Computed values

ScRhAs (Pnma), (001) surface, 3.7 Å film / DFT-PBEsol / surface energy: 1.7 J/m²
BaPt5Ge2 (Immm), (110) surface / DFT-r2SCAN / surface energy: 0.8 J/m²
HfTi6Mn8Al (Pm-3m), (100) surface / DFT-r2SCAN / surface energy: 1.7 J/m²
BaPt2Si2 (C2/c), (110) surface, top layer Ba, then Si / DFT-r2SCAN / surface energy: 0.9 J/m²